First-principles data

r2SCAN+SOC predicts that Ti6NbZn [P4/mmm] has an orbital moment μL of Nb for spins parallel to the c axis of -0.007 μB. HSE06 predicts that NaLiPaS3 [P21/m] has a calculated smallest valence-to-conduction band separation at the same k-point of 2.09 eV. r²SCAN gives Mn2NbGa [P4/mmm] a real part of the relative permittivity at 633 nm of 6.2 and an imaginary part of the dielectric function at 633 nm of 20. r²SCAN gives YZr2N3 [P-3m1] a real part of the relative permittivity at 633 nm of -8.1 and an imaginary part of the dielectric function at 633 nm of 1.9. r2SCAN+rVV10 predicts that Cu3AsTe4 [I-42m] has a G of 22 GPa and an E of 59 GPa. r2SCAN+rVV10 gives TiRu (100) (Pm-3m) grown on HfO2 (100) (Pca21) a shortest interfacial contact distance of 1.88 Å and an interface dipole (ID) of -0.48 eV. r2SCAN+rVV10 gives C12H8F3N3O [P-1] an average Bader volume per C atom of 8.8 Å^3, an average Bader volume per H atom of 5.7 Å^3, an average Bader volume per O atom of 17.8 Å^3, an average Bader volume per N atom of 14.9 Å^3 and an average Bader volume per F atom of 15.1 Å^3. r2SCAN+rVV10 gives C24H28I2N4Pd [P-1] a n(N 2p) per atom summed over filled states of 3.0, an occupied N 2p band centre relative to the VBM of -6.24 eV, a n(H 1s) per atom summed over filled states of 0.7, an occupied H 1s band centre relative to the VBM of -5.83 eV, a n(Pd 4d) per atom summed over filled states of 9.0 and an occupied Pd 4d band centre relative to the VBM of -1.88 eV. r2SCAN with HSE06 band edges predicts that fluorine incorporated on the sulfur sublattice (F_{S}) in IrSbS [Pbca] (remark: further charges may be stable) has a trap level Et − Ev (+/0) of 1.31 eV and a donor ionization energy (+/0) of 0.77 eV. r²SCAN predicts that SrCaAgGa [Amm2] has a DOS(EF) of 0.86 per eV per atom. r²SCAN gives ScIr3B [Pbam] a bulk modulus of 275 GPa. r2SCAN+SOC gives BeTe (beryllium telluride) [P42/mnm] a magnitude of the valence-band spin splitting of 0.00 meV, a valence-band linear Rashba/Dresselhaus spin-splitting coefficient of 0.00 eV Å, a spin splitting of the conduction band of 0.00 meV and a CB spin-splitting coefficient α of 0.00 eV Å. r²SCAN gives NiP (nickel monophosphide) [Cmc21] a resistivity × MFP, worst axis of 34.8 ×10⁻¹⁶ Ω m². EV93 gives W3CrO12 [I4mm] (remark: doubtful) an extinction coefficient at 589 nm of 1.003. r2SCAN+U gives V3O2(BO3) [P21212] an average Bader volume per V atom of 9.0 Å^3, an average Bader volume per B atom of 1.5 Å^3 and an average Bader volume per O atom of 12.1 Å^3. r²SCAN gives YNiSi2 [Cmcm] a magnetic moment per atom of 0.00 Bohr magnetons per atom. r²SCAN predicts that CrTiO4(SO4) [P1] has a bulk modulus of 34 GPa. r²SCAN gives Ca3NbO6 [P21] (remark: the magnetic order is undecided) a largest site-resolved magnetic moment of 0.54 μB, a μ_0M_s of 0.09 T and an energy advantage of parallel spin alignment over the best alternative arrangement of 0.0 meV per magnetic atom. r²SCAN predicts that FeIr2Pd [R-3m] has a magnetic moment per atom of 0.77 Bohr magnetons per atom. HSE06+SOC gives BaGaAsO [P63mc] a number density of carriers of each sign without doping at 900 K of 1.2e+15 per cm³. r2SCAN+U predicts that EuLuCuS3 [Cmcm] has a magnetic transition temperature (MFA) of 14 K, a TCW of 14 K, a magnon energy bandwidth of 1.8 meV and an exchange stiffness of 0.06 pJ/m. PET-OMAD-S (machine-learned potential) gives ordered In2.5Ga0.5S4 [I-4] (at 8 GPa) (remark: doubtful: it relaxed to a cell whose proportions differ from the given one's by over 8%) a lowest zone-centre optic mode frequency (negative when imaginary) of -44.42 cm^-1. r²SCAN gives CaZrFe4Si4 [P4/mmm] a perceptual lightness L* of 74, a CIE 1976 a* coordinate of 2, a color parameter b* of 6 and a CIELAB chroma C* of 6. r2SCAN with HSE06 band edges gives niobium incorporated on the hafnium sublattice (Nb_{Hf}) in HfS2 (hafnium disulfide) [Fd-3m] (in the growth that favours it most) a defect formation energy with EF halfway between the VBM and CBM of 0.31 eV.